Computed values

- In0.25Ga0.75As/ZnS0.0625Se0.9375 heterostructure grown on In0.25Ga0.75As(110): HSE06 with spin–orbit coupling (remark: this method failed a lab check: barrier for electrons) CBO (ZnS0.0625Se0.9375 relative to In0.25Ga0.75As) 0.287 eV
- MgS0.5Se0.5/Hg0.25Zn0.75Se heterostructure grown on GaAs(001): HSE06 with spin–orbit coupling CBO (Hg0.25Zn0.75Se relative to MgS0.5Se0.5) -1.112 eV, VBO (MgS0.5Se0.5 relative to Hg0.25Zn0.75Se) -1.233 eV, calculated bandgap of MgS0.5Se0.5 3.804 eV, calculated bandgap of Hg0.25Zn0.75Se 1.459 eV
- In0.1875Al0.5625Ga0.25As0.875P0.125/AlAs heterostructure grown on GaAs(001): HSE06 with spin–orbit coupling CBO (AlAs relative to In0.1875Al0.5625Ga0.25As0.875P0.125) -0.187 eV, VBO (In0.1875Al0.5625Ga0.25As0.875P0.125 relative to AlAs) 0.257 eV, calculated bandgap of In0.1875Al0.5625Ga0.25As0.875P0.125 1.901 eV, calculated bandgap of AlAs 1.971 eV
- Si0.4375Ge0.5625/Si0.6875Ge0.3125 heterostructure grown on Si(001): HSE06 with spin–orbit coupling CBO (Si0.6875Ge0.3125 relative to Si0.4375Ge0.5625) -0.096 eV, VBO (Si0.4375Ge0.5625 relative to Si0.6875Ge0.3125) 0.258 eV, calculated bandgap of Si0.4375Ge0.5625 0.733 eV, calculated bandgap of Si0.6875Ge0.3125 0.896 eV